Computed values

At the G0W0 from r2SCAN level, monoclinic BaGa4Se7 in Pc shows a computed difference between the direct and fundamental G0W0 band gaps without excitonic effects of 0.00 eV.
At the r²SCAN level, trigonal CsSnIO6 in P312 shows a computed smallest direct gap of 3.20 eV and a computed E_g (with SOC) of 3.08 eV.
According to phonons at Γ and the response to a field (r2SCAN), tetragonal Al2MoO6 in P4_2/mnm has a static relative permittivity supplied to AMSET of 25.1 and an effective phonon energy for polar optical scattering of 88 meV.
At the r²SCAN level, trigonal BaVSbO6 in P-31c shows a m_n* parallel to the (001) plane of 0.91 m₀ and an electron effective mass along c of 12 m₀.
At the r²SCAN level, orthorhombic ScRu6Ga5 in Immm shows a volume dependence of the magnetic moment, ∂ln m/∂ln V of 4.00 and a K of 206 GPa.
According to HISS, rhombohedral Ti2SnN in R-3m has a lowest Γ-point phonon frequency excluding acoustic modes (imaginary reported as negative) of 103.9 1/cm.
At the r2SCAN+U level, tetragonal GaCrTeO6 in P4_2nm shows a root-mean-square displacement of Ga along one axis at 0 K of 0.035 Å, a root-mean-square displacement of Cr along one axis at 0 K of 0.034 Å, a root-mean-square displacement of Te along one axis at 0 K of 0.026 Å and a root-mean-square displacement of O along one axis at 0 K of 0.051 Å.
According to revPBE+D3, cementite (Fe3C) in Pnma has a m_spin(Fe) of 1.84 μ_B.